Calculated properties

PBE run on strontium nickel arsenide SrNi2As2 in I4/mmm finished: cell volume V = 184.1 Å³, number of formula units Z = 2
r2SCAN run on titanium sulfide Ti5S4 in I4/m finished: unit cell volume = 296.1 Å³, number of atoms in the cell = 18, volume per atom = 16.45 Å³
PBEsol run on Ta-Ag-Pd compound Ta4AgPd5 in Cmmm finished: conventional cell volume = 315.5 Å³, number of formula units Z = 2, volume per atom = 15.77 Å³
PBEsol run on lithium silver silicide LiAg2Si in Fm-3m finished: cell volume = 235.4 Å³, number of atoms in the cell = 16, volume per atom = 14.71 Å³
LDA run on hafnium telluride HfTe3 in P2_1/m finished: volume of the conventional unit cell (8 atoms) = 216.8 Å³, volume per atom = 27.10 Å³
r2SCAN run on indium gallium thallium antimonide InGa3TlSb5 in R3m finished: unit cell volume (hexagonal axes, Z = 3) = 952.9 Å³
r2SCAN run on cesium vanadium oxide Cs3VO4 in Pnma finished: unit cell volume = 741.4 Å³, number of formula units Z = 4
r2SCAN+rVV10 run on C4H10SeSn in P2_1/c finished: volume of the conventional unit cell = 677.8 Å³, number of formula units Z = 4
PBEsol run on barium lanthanum nitride BaLaN in P4/nmm finished: volume of the unit cell = 181.3 Å³, number of formula units Z = 2
PBEsol run on mercury strontium arsenide Hg4SrAs2 in R-3m finished: unit-cell volume (hexagonal axes) = 513.0 Å³, number of formula units Z = 3, volume per atom = 24.43 Å³
r2SCAN run on Y2ZrO5 in Cmcm finished: unit cell volume (32 atoms) = 500.5 Å³
r2SCAN run on lithium gold arsenide Li5AuAs2 in P6_3/mmc finished: cell volume (Z = 2) = 269.6 Å³
r2SCAN+U run on calcium iron oxide Ca6Fe17O32 in Cm finished: unit-cell volume (Z = 2) = 1340 Å³
PBEsol run on Hf3Sn3N8 in R-3m finished: unit cell volume (hexagonal axes) = 551.5 Å³, number of atoms in the cell = 42
r2SCAN run on La-Rh-Zn compound LaRh3Zn2 in P6/mmm finished: volume of the conventional unit cell = 103.3 Å³, number of formula units Z = 1
HSEsol run on HfCr3C2N2 in P-1 finished: cell volume = 71.20 Å³, number of atoms in the cell = 8